crystal  space group  theory  remark  result
Ba2ZnBi2  #72  PBE  -  unit cell volume 770.8 Å³; number of atoms in the cell 20; volume per atom 38.54 Å³
TaGa2  #123  vdW-DF3-opt2  -  volume of the unit cell 60.95 Å³; number of atoms in the cell 3
Pd2Pt3  #139  SevenNet-0 (machine-learned potential)  -  unit cell volume 156.9 Å³; number of formula units Z 2
CsRbSbTlCl6  #216  PET-MAD-S 1.6 (machine-learned potential)  -  unit cell volume (Z = 4) 1425 Å³
TiSSe  Pnma  PET-OMAD-S (machine-learned potential)  -  conventional cell volume 240.5 Å³; number of formula units Z 4
δ-Tm2S3  P21/m  r²SCAN  -  unit cell volume 682.5 Å³; number of formula units Z 6
VMoSe2Te2  #156  PBE+D3(BJ)  -  unit cell volume (Z = 1) 130.5 Å³
Nb5W4Co  P4/mmm  r²SCAN  not the ground state; doubtful  unit cell volume (10 atoms) 163.4 Å³
Ti2C  #164  PET-OMAD-S (machine-learned potential)  -  unit-cell volume 39.02 Å³; number of atoms in the cell 3
Fr2Na3Cl5  C2/m  PET-MAD-S 1.6 (machine-learned potential)  -  volume of the unit cell (Z = 2) 624.6 Å³
Sr3TaVO8  #160  SevenNet-0 (machine-learned potential)  -  unit cell volume (hexagonal axes) 607.4 Å³; number of atoms in the cell 39
RaMgPH  P3m1  r²SCAN  -  unit cell volume (Z = 1) 91.40 Å³; volume per atom 22.85 Å³